Compound, Space group, System, Theory, Result
Fm-3m Pt(100) on Pnma Ir3Si4(100), -, -, r²SCAN+rVV10, work of separation 5.05 J/m²; shortest distance across 2.21 Å; contact potential 1.25 eV
BaLa2Zn, P4/mmm, -, r2SCAN, largest spin moment within a sphere 0.10 μB
InIr2La2, C2/c, -, r2SCAN, states at Fermi level with spin-orbit coupling 0.53 per eV per atom
ZnAgPS4, Pna21, hole-type charge carriers, r²SCAN + spin-orbit coupling, Seebeck coefficient at 600 K (doping 1e+18 per cm³) 684 μV/K; Seebeck coefficient at 600 K (doping 1e+19 per cm³) 486 μV/K; Seebeck coefficient at 600 K (doping 1e+20 per cm³) 295 μV/K; Seebeck coefficient at 600 K (doping 1e+21 per cm³) 130 μV/K